Simulation summary

[OFR2] GdIr2Ga2 (I4/mmm): unit cell volume = 176.1 Å³, number of atoms in the cell = 10
[PET-OMAD-S (machine-learned potential)] Nb2MoIr (Fm-3m): unit cell volume = 256.6 Å³, number of formula units Z = 4
[PBEsol] MgZnSnGeO6 (R3): unit cell volume (hexagonal axes) = 319.5 Å³, number of formula units Z = 3
[r2SCAN+SOC] SnGe5Se5Te (P3m1): volume of the conventional unit cell (12 atoms) = 302.6 Å³